First-principles data

Task: estimate the DFT-r2SCAN result for ZrAl3-type Pd3In in I4/mmm (remark: metallic, and in good metals electrons carry most of the heat).
Answer: electronic thermal conductivity by Wiedemann Franz at 300 K 85 W/(m K), bulk over shear modulus 3.01, longitudinal sound speed 4.54 km/s, transverse sound speed 2.18 km/s, mean sound speed 2.45 km/s, Debye temperature 290 K and minimum lattice thermal conductivity 0.78 W/(m K)